Calculated properties

We ran r2SCAN with HSE06 band edges on Sb incorporated on the Te sublattice in V2Te2O9 [P21/c, No. 14] (lattice site 4e (0.46, 0.22, 0.56), growth environment where the defect forms most readily) and found that its formation energy (charge +1, Fermi level at VBM) is 0.43 eV, its formation energy (charge 0, Fermi level at VBM) is 1.76 eV and its formation energy (charge -1, Fermi level at VBM) is 2.80 eV.
We ran DFT (r2SCAN) on disodium rhodizonate (NaC3O3) and found that its energy above the hull (EAH) is 268 meV per atom, its atomisation energy per atom is 5.62 eV/atom and its theoretical density is 2.23 g/cm3.
When La2YIn [I4/mmm, No. 139] is calculated with DFT (r2SCAN), the optical absorption per unit volume of a small spherical particle in water between 400 and 700 nm is 16 μm²/μm³ and the optical absorption per unit volume of a small spherical particle in water between 700 and 1350 nm is 4.6 μm²/μm³.
When Al2SbBi [I-42d] is calculated with DFT (PBEsol), the lowest Γ-point phonon frequency excluding acoustic modes (imaginary reported as negative) is 46.16 cm⁻¹.
We ran DFT (r2SCAN) on GaO (gallium(II) oxide) [P41212, No. 92] and found that its energy above the hull (EAH) is 61 meV per atom, its atomisation energy per atom is 4.55 eV/atom and its theoretical density is 4.44 g/cm3.
When K7CaLu2B15O30 [R32, No. 155] is calculated with r2SCAN + SOC, the valence-band spin splitting Δ_v is 15 meV, the valence-band spin-splitting coefficient α is 0.14 eV Å and the conduction band spin-splitting energy is 0.00 meV.
When Hf4TiC5 [R-3m] (on the lattice of Ta4TiC5) is calculated with DFT (PBEsol), the electronic density of states near the Fermi level (within about 0.2 eV) is 0.144 states/eV per atom.
When P42/nmc HfO2(001) on Pmc21 ScAlN2(010) [wurtzite (10-10)] is calculated with r2SCAN+rVV10 with HSE06 band edges, the valence-band edge of HfO2 above that of ScAlN2 is -2.46 eV and the conduction-band edge of HfO2 above that of ScAlN2 is -0.363 eV.
We ran rev-vdW-DF2 on Cs3Ag2Cl2Br3 [I4/mmm, No. 139] and found that its V/N is 37.4 Å³/atom.
When RuBr2Cl [Amm2, No. 38] is calculated with DFT (r2SCAN), the mean local plus induced spin moment per Ru atom is 0.31 μB.
When VMnAs [Pnma, No. 62] is calculated with DFT (r2SCAN), the magnitude of e²qQ/h at the Mn site is 11.7 MHz, the highest nuclear quadrupole resonance frequency of manganese is 3.12 MHz, the EFG V_zz (As) is 0.79 ×10²¹ V/m², the As-site field-gradient asymmetry parameter is 0.29, the magnitude of e²qQ/h at the As site is 5.90 MHz and the highest nuclear quadrupole resonance frequency of arsenic is 2.99 MHz.
When Nb5Pb [Cmmm, No. 65] ((010) biaxial strain, ε = -0.5%) is calculated with DFT (r2SCAN), the V/N is 18.8 Å³/atom.
We ran r2SCAN+rVV10 on Pb2In3SbS8 [R3m, No. 160] and found that its energy above the hull (EAH) is 84 meV per atom, its atomisation energy per atom is 3.57 eV/atom, its theoretical density is 5.01 g/cm3 and its DFT+SOC formation energy is -0.567 eV/atom.
We ran r2SCAN+U on PbFeMo2O8 [C2/m, No. 12] and found that its net spin moment is 0.33 μB/atom.
We ran MACE-MPA-0 (machine-learned potential) on V2MoCu [P4/mmm, No. 123] and found that its lowest Γ-point phonon frequency excluding acoustic modes (imaginary reported as negative) is 136.6 cm⁻¹.
We ran r2SCAN + SOC on Ba4BiAsO [Cmcm] and found that its valence-band spin splitting Δ_v is 0.00 meV, its valence-band spin-splitting coefficient α is 0.00 eV Å, its conduction band spin-splitting energy is 0.00 meV and its coefficient α of the linear-in-k spin splitting in the conduction band is 0.00 eV Å.
We ran r2SCAN with HSE06 band edges on a H interstitial defect in cubic iron diselenide (at the defect's most favorable μ limit) and found that its E_form (E_F at midgap) is 1.11 eV.
We ran PET-OMat-S (machine-learned potential) on NaMoCl6 [R-3, No. 148] (+3% axial strain in the [0001] direction) and found that its lowest Γ-point phonon frequency excluding acoustic modes (imaginary reported as negative) is 47.11 cm⁻¹.
We ran r2SCAN+D3(BJ) on BaInZnGa2 [F222, No. 22] and found that its V/N is 23.2 Å³/atom.
When ordered K0.25Li0.75NiF3 [Im-3, No. 204] is calculated with r2SCAN+U shifted to the HSE06 gap, the refractive index in the long-wavelength limit is 1.51, the clamped-ion dielectric permittivity ε(∞) is 2.28, the n at 589 nm is 1.52, the Abbe value is 71, the optical absorption edge at 1 μm⁻¹ (direct transitions only) is 6.53 eV and the calculated absorption edge offset above E_g is 0.19 eV.
We ran DFT (r2SCAN) on Ca3Ag2AuIn3 [P-62m, No. 189] and found that its closest Au–In contact distance is 2.88 Å, its closest Ag–In contact distance is 2.95 Å and its closest Ca–Au contact distance is 3.14 Å.
When LaCo2GeP [I4mm, No. 107] is calculated with DFT (r2SCAN), the free-carrier plasma energy without interband screening is 4.00 eV, the lowest bare plasma energy over all polarisations is 3.56 eV, the position of the lowest plasmon resonance is 15.77 eV, the fraction of incident sunlight absorbed by an opaque specimen is 51 %, the VLT (10 nm film) is 35 % and the energy width ΔE of the hyperbolic window is 0.00 eV.
When La6ScMg5 [Cmmm, No. 65] is calculated with DFT (r2SCAN), the interband contribution to ε_2 at 0.5 eV is 59, the interband contribution to ε_2 at 0.75 eV is 39, the interband contribution to ε_2 at 1 eV is 35, the interband contribution to ε_2 at 1.25 eV is 35, the interband contribution to ε_2 at 1.5 eV is 27 and the interband contribution to ε_2 at 2 eV is 18.
When quadruple perovskite BiMn7O12 [Cm, No. 8] is calculated with hybrid DFT (HSE06), the largest sphere-integrated Mn moment magnitude is 3.41 μB.